## monoclinic S3Ta in C2/m, absolute temperature 300 K
r2SCAN+rVV10 results
median MFP of heat-carrying phonons: 50 nm
v_median of heat-carrying phonons: 2.2 km/s
median relaxation time of heat-carrying phonons: 19 ps

## ScAlO3 in R-3, at 600 K
DFT-r2SCAN results
median MFP of heat-carrying phonons: 17 nm
v_median of heat-carrying phonons: 5.1 km/s
median relaxation time of heat-carrying phonons: 3.1 ps

## orthorhombic HfS4Sr2 in Pbam, absolute temperature 300 K
r2SCAN+rVV10 results
median MFP of heat-carrying phonons: 13 nm
v_median of heat-carrying phonons: 2.2 km/s
median relaxation time of heat-carrying phonons: 6.5 ps

## orthorhombic AuCuIn2S4 in Fmm2, absolute temperature 300 K
DFT-r2SCAN results
median MFP of heat-carrying phonons: 35 nm
v_median of heat-carrying phonons: 1.7 km/s
median relaxation time of heat-carrying phonons: 20 ps